Calculated properties

We ran SCAN+rVV10 on CsRbAsBr5 [Imm2, #44] and found that its cell volume V is 589.9 Å³ and its number of formula units Z is 2.
We ran r2SCAN on YTaRu4Ge2 [P4/mmm, #123] and found that its cell volume V (8 atoms) is 122.7 Å³.